monoclinic Y₃Ru₂Zn₄ (C2/m, no. 12) | DFT-r2SCAN (remark: metallic, and in good metals electrons carry most of the heat) | bulk over shear modulus: 2.76 | longitudinal sound speed: 4.32 km/s | transverse sound speed: 2.14 km/s | mean sound speed: 2.40 km/s | Debye temperature: 266 K | minimum lattice thermal conductivity: 0.66 W/(m K)
tetragonal Rb₂TlTaS₄ (I4̄, no. 82) | r²SCAN+rVV10 | electron density of states mass: 1.9 m_e | effective density of conduction states at 300 K: 6.5e+19 per cm³ | distance to the next conduction band: 0.92 eV | hole mass: 3.1 m_e | hole density of states mass: 5.2 m_e | effective density of valence states at 300 K: 2.9e+20 per cm³
Ag9Cu9Al16In2 (Cm), close pair | DFT-HSE06 (remark: doubtful: it includes the strain energy of another functional's geometry) | interaction energy of the pair (negative for attraction): -0.131 eV
orthorhombic Zr₂TaRu₆Al₃ (Cmmm, no. 65), at the lattice parameters of Zr₂TaRu₆In₃ | HSE12s | density of states within about 0.4 eV of the Fermi level: 0.299 states/eV per atom